First-principles data

Calculations on Y6Pd2Zn in Immm with r2SCAN, with the LDA for the positron yield a bulk positron lifetime of 194 ps.